alpha-Sc (0001) surface
functional: RPBE
DFT (RPBE) adsorption energy for H*: -0.98 eV
DFT-RPBE OH adsorption energy: -2.43 eV
ΔE(*H) − ΔE(*OH) (GGA-RPBE): 1.45 eV

SrAs$_2$O$_6$ [P$\bar{3}$1m]
functional: AFQMC on cohesion (against r²SCAN)
ΔE$_{coh}$ (AFQMC − DFT): 0.04 eV/atom

Sn$_5$As$_4$S [I4/mmm]
functional: DFT-r2SCAN
ε″ (interband, 3 eV): 15
ε″ (interband, 5 eV): 3.2

Bi2Se2S [Pnma]
functional: DFT-HSE06
theoretical E$_{gap}$: 1.54 eV

Sc2VPd9 [P4/mmm]
functional: DFT-r2SCAN
elastic shear modulus: 74.0 GPa
modulus of elasticity: 193 GPa
Poisson's ratio: 0.31
volumetric mass density: 9.95 g/cm³
bulk modulus of elasticity: 167 GPa
universal elastic anisotropy (A$_U$): 0.61

La$_3$Se$_5$ [P6$_3$/mcm]
functional: r²SCAN+rVV10
ω$_p$: 2.98 eV
rms Fermi velocity ⟨v_F²⟩^(1/2): 12.5 ×10⁵ m/s
ρλ: 68.9 ×10⁻¹⁶ Ω m²
lowest Drude plasma frequency: 0.18 eV
largest intraband plasma frequency: 5.16 eV
product of bulk resistivity and mean free path (ρ$_{0λ}$) along the optimal axis: 23.0 ×10⁻¹⁶ Ω m²

AgAsS [Pca2$_1$]
functional: r²SCAN+D4
magnetic moment per atom: 0.00 μB per atom

ZnHg4Se4Te [I-4m2]
functional: DFT-r2SCAN
remark: without LO-TO splitting
highest Γ-point phonon frequency: 191 cm⁻¹